Calculated properties

AlTa3N4 (Pm-3m); r²SCAN; formation energy -0.9 eV/atom
Be$_2$Sn$_2$AsP$_3$ (C2); r2SCAN + SOC (remark: The undoped crystal's own electrons and holes change the coefficient by 10 μV/K or more up to 10¹⁸ per cm³ at 900 K, and the second set's often at heavier doping and lower temperature too. Those values hang on the gap, and on giving electrons and holes the same relaxation time. r2SCAN usually makes a gap too narrow. HSE06 gives these bands a gap of 1.44 eV); undoped Seebeck coefficient (600 K) -1 μV/K; undoped Seebeck coefficient (900 K) 15 μV/K
CmAtO$_5$ (C2/c); r²SCAN; field gradient Vzz (At) 45.0 ×10²¹ V/m²; field gradient's asymmetry (At) 0.27
Gd$_2$Re$_2$Si$_2$B (C2/m); r²SCAN; quadrupole coupling size (B) 2.06 MHz; highest NQR line (B) 1.08 MHz
Hf$_3$Zr$_2$Bi$_2$ (C2/m); r²SCAN; mean Bader basin volume (Hf) 21.0 Å³; mean Bader basin volume (Zr) 19.5 Å³; mean Bader basin volume (Bi) 31.6 Å³
SnS$_{1.256}$O$_{0.744}$ (P$\bar{3}$m1), chemically disordered alloy; r2SCAN+rVV10 (remark: The cell didn't keep the structure that is given, since its atoms lie 0.36 Å (rms) from their sites, so its values are those of a distorted form); mean lengths of the given structures bonds (Sn–S) 2.55 Å; mean lengths of the given structures bonds (Sn–O) 2.13 Å
KNa2VO8 (I-42m); LDA+U; electron effective mass 2.01 m_e
CsNaWS4 (P21/m); HSE; theoretical band gap 2.6 eV
HfCuSi2 (P4/nmm); r²SCAN; resistivity rise at 300 K 0.39 % per K; resistivity at 77 K 2.3 μΩ cm; resistivity of 8nm wire along best of three axes at 300 K 34 μΩ cm; current weighted mean free path at 300 K 8.2 nm; Drude lifetime at 300 K 12 fs; electronic thermal conductivity by Wiedemann Franz at 300 K 36 W/(m K)
Y$_4$InN$_3$ (P6$_3$/mmc); r²SCAN; absorption of a small sphere in water (400 to 700 nm) 24 μm²/μm³; absorption of a small sphere in water (700 to 1350 nm) 11 μm²/μm³
LaCuMgSe$_3$ (P2$_1$/m); r²SCAN; elastic constant (C46) -2.3 GPa
P6/mmm HfB2(0001) on P-3m1 BaMg2Sb2(0001); r2SCAN+rVV10 with HSE06 band edges (remark: this method failed a lab check: a barrier's change between two metals on one substrate); electron barrier 0.0140 eV; hole barrier 1.15 eV
CaAuF5 (P-1); r²SCAN (remark: without LO-TO splitting); highest zone-center phonon 604 cm-1
PbYGaCl$_6$ (P4$_2$nm); r2SCAN shifted to the HSE06 gap + SOC; refractive index at 589 nm (across c) 1.99; refractive index at 589 nm (along c) 2.03
Sc5Ni4Ir (P4/mmm); r²SCAN; states at the Fermi level per eV per atom of its element (Sc 3d) 0.45; states at the Fermi level per eV per atom of its element (Ni 3d) 0.43; states at the Fermi level per eV per atom of its element (Ir 5d) 0.22
HgZn$_5$Te$_6$ (C222); r²SCAN (remark: without LO-TO splitting); highest zone-center phonon 187 cm-1
Sc$_3$As$_2$S (P$\bar{3}$m1); mBEEF; density of states within about 0.2 eV of the Fermi level 0.303 states/eV per atom
HfPd9Sn2 (P4/mmm); PBEsol+DMFT; largest lasting moment of a d shell in the paramagnet 0.006 μB; largest instantaneous moment of a d shell 0.660 μB; mass enhancement of the quasiparticles 1.009
Cs$_2$MnPdBr$_6$ (Fm$\bar{3}$m); r2SCAN+U+rVV10; electron effective mass 0.40 m_e
GdPdZn (P$\bar{6}$2m); r²SCAN (remark: the magnetic order is undecided); magnetic moment 0.0 μB/atom
(01$\bar{1}$2)-oriented Ti$_2$Nb$_3$Al surface (P$\bar{3}$m1); r²SCAN; work function 4.3 eV
CoTi7V16O32 (I-42m); r2SCAN+U; formation energy -2.6 eV/atom
Mg3IrPd2Sn3 (P-62m); r²SCAN; field gradient Vzz (Mg) -1.27 ×10²¹ V/m²; field gradient's asymmetry (Mg) 0.60; quadrupole coupling size (Mg) 6.13 MHz; highest NQR line (Mg) 1.73 MHz; field gradient Vzz (Sn) -13.9 ×10²¹ V/m²
CaY3Mn4O12 (Pm), at 600 K; r2SCAN+U (remark: metallic, and in good metals electrons carry most of the heat; the lattice part leaves out scattering by electrons, so may be too high); lattice thermal conductivity within one 100 nm grain (a) 2.5 W/(m K); lattice thermal conductivity within one 100 nm grain (b) 2.8 W/(m K); lattice thermal conductivity within one 100 nm grain (c) 2.5 W/(m K)
C$_{14}$H$_{20}$BClFeOSn (P$\bar{1}$); r2SCAN+rVV10; quadrupole coupling size (B) 3.71 MHz; highest NQR line (B) 1.95 MHz; field gradient Vzz (O) 14.0 ×10²¹ V/m²; field gradient's asymmetry (O) 0.27; quadrupole coupling size (O) 8.67 MHz; highest NQR line (O) 2.56 MHz
ScHfS$_3$ (P$\bar{6}$c2); r²SCAN; nearest neighbours (Hf–S) 2.57 Å; nearest neighbours (Sc–S) 2.59 Å
BaTa6O16 (Amm2); r²SCAN (remark: has imaginary modes); electronic permittivity 5.04; refractive index 2.24; birefringence 0.275; reflectance below the gap 0.147; electronic polarisability 41.3 Å³ per formula unit; highest polar longitudinal frequency 953 cm-1
In$_{0.6875}$Al$_{0.3125}$As/Al$_{0.1875}$Ga$_{0.8125}$As interface, coherently strained to (001)-oriented In$_{0.75}$Ga$_{0.25}$P; HSE06 + SOC; electron barrier from the first layer into the second 0.197 eV; hole barrier from the first layer into the second 0.00929 eV; theoretical first layer's gap 1.03 eV; theoretical second layer's gap 1.24 eV
TaNbZn (Cmmm); r²SCAN; states at Fermi level with spin-orbit coupling 0.54 per eV per atom; cohesive energy with spin-orbit coupling 5.15 eV/atom
LuPu2O6 (Immm); r2SCAN+U; volume 13 Å³/atom
Y$_3$AuAl$_3$Sn$_2$ (P$\bar{6}$2m); r²SCAN; colour CIELAB (L*) 78; colour CIELAB (a*) -1; colour CIELAB (b*) 1; colour CIELAB (C*) 2
CUBICON-type Na$_3$VP$_3$O$_9$N; r2SCAN+U; Curie temperature 1.4 K; mean field temperature 2.0 K; Curie Weiss temperature 2.0 K; magnon bandwidth 0.76 meV; spin wave stiffness 2.9 meV Å²; exchange stiffness 0.01 pJ/m